AuCu$_2$PdPt [No. 8]
functional: EAM (force field)
conventional cell volume (10 atoms): 138.2 Å³
volume per atom: 13.82 Å³

Li$_3$Na$_5$O$_{14}$Ti$_5$ [No. 1]
functional: DFT-r2SCAN
unit cell volume: 285.9 Å³
number of formula units Z: 1
volume per atom: 10.59 Å³

C$_4$Si$_3$W [No. 160]
functional: GFN1-xTB (tight binding)
unit-cell volume (hexagonal axes, 24 atoms): 284.5 Å³

rhombohedral S$_2$W
functional: HSE06+D3
unit cell volume (hexagonal axes): 162.1 Å³
number of formula units Z: 3

PbS$_3$Sr$_2$ [No. 71]
functional: WC
conventional cell volume: 320.2 Å³
number of formula units Z: 2
volume per atom: 26.68 Å³

cubic perovskite F$_3$KMg
functional: DFT-r2SCAN
unit cell volume (Z = 1): 62.65 Å³

α-La$_2$S$_3$
functional: r2SCAN+rVV10
cell volume V: 498.8 Å³
number of atoms in the cell: 20

PbSi2Ge3 [Cm]
functional: DFT-PBEsol
unit-cell volume (24 atoms): 582.0 Å³
volume per atom: 24.25 Å³